Simulation summary

Crystal  Space group  Theory  Result
Pd2TiTe2  P-3m1  PBEsol  cell volume 113.4 Å³; number of atoms in the cell 5
Bi2SSe2  R3m  r2SCAN+D3(BJ)  cell volume (hexagonal axes, Z = 3) 420.2 Å³
Ba8Al16O31  C2  r2SCAN  cell volume (Z = 2) 1652 Å³
Ga3N2P  Cmc21  r2SCAN+D4  cell volume 328.9 Å³; number of atoms in the cell 24; volume per atom 13.70 Å³
BaSn(BO3)F  Pm  r2SCAN+rVV10  cell volume (Z = 1) 113.8 Å³
Ti2MnCo  P4/mmm  PBE  cell volume 52.44 Å³; number of formula units Z 1
La7Sn3N2  Cmmm  r2SCAN  cell volume (24 atoms) 662.4 Å³
Pb2SnS2Te  P-3m1  PET-OMAD-S (machine-learned potential)  cell volume (Z = 1) 164.1 Å³; volume per atom 27.35 Å³
CuAu-I-type MnPt  -  PBE  cell volume (2 atoms) 29.28 Å³; volume per atom 14.64 Å³
Ba2GaO3Cl  P4/nmm  PBEsol  cell volume (Z = 2) 241.8 Å³; volume per atom 17.27 Å³
RhPt3Ga2  Pmc21  r2SCAN  cell volume 175.1 Å³; number of formula units Z 2; volume per atom 14.59 Å³
La5Ta2O12  C2/m  r2SCAN  cell volume 594.3 Å³; number of atoms in the cell 38; volume per atom 15.64 Å³
NbIBr3  C2/m  r2SCAN+rVV10  cell volume (40 atoms) 1232 Å³; volume per atom 30.79 Å³
KTl2TiBr6  P-1  r2SCAN+U+rVV10  cell volume 332.0 Å³; number of atoms in the cell 10
ScGa3N4  Cm  PBEsol  cell volume 193.2 Å³; number of atoms in the cell 16
KNa2Zn3Sb3  P-62m  HSEsol  cell volume 255.4 Å³; number of atoms in the cell 9